First-principles data

## PtPO₂F₆ (Cmmm, #65)
r2SCAN+D3(BJ) results
cell volume (20 atoms): 253.9 Å³
volume per atom: 12.69 Å³

## Mn₄NiZn₅ (Cmmm, #65)
DFT-PBEsol results
cell volume (Z = 2): 248.0 Å³

## V₈Hg (I4/mmm, #139)
DFT-PBEsol results
cell volume: 247.0 Å³
number of formula units Z: 2
volume per atom: 13.72 Å³

## karrooite (MgTi2O5) (Cmcm)
DFT (r2SCAN) results
cell volume: 363.8 Å³
number of formula units Z: 4

## SrRh₂O₆ (P3̄1m, #162)
DFT (r2SCAN) results
remark: doubtful
cell volume: 124.2 Å³
number of formula units Z: 1

## barium fluoride (BaF₂) (Cmc2₁, #36)
r2SCAN+rVV10 results
cell volume (12 atoms): 201.5 Å³

## PbH₃Br (Cmc2₁, #36)
HSE06+D3 results
cell volume (20 atoms): 406.2 Å³

## Nb₇Au (P4/mmm, #123)
SG4 results
cell volume (8 atoms): 139.3 Å³
volume per atom: 17.41 Å³

## ZnSnO₂ (P4mm, #99)
DFT (LDA) results
cell volume: 64.22 Å³
number of formula units Z: 1

## ZnCdSeTe (P3m1, #156)
DFT-PBEsol results
cell volume (4 atoms): 112.3 Å³
volume per atom: 28.08 Å³

## CeNiC₂ (Amm2, #38)
vdW-DF2 results
cell volume (Z = 2): 115.9 Å³

## GeScInSe4 (I-4m2)
PET-OMat-S (machine-learned potential) results
cell volume: 347.2 Å³
number of atoms in the cell: 14

## CsSc₅AlTe₂ (P4/mmm, #123)
DFT-PBE results
cell volume (9 atoms): 264.0 Å³

## Ta2GaSe2 (R-3m)
r2SCAN+D3(BJ) results
cell volume (hexagonal axes): 292.1 Å³
number of formula units Z: 3
volume per atom: 19.48 Å³

## KLaZr₂O₆ (Amm2, #38)
WC results
cell volume (Z = 2): 280.8 Å³

## Ni₇MnS₁₆ (R3̄, #148)
DFT (r2SCAN) results
cell volume (hexagonal axes, 72 atoms): 1131 Å³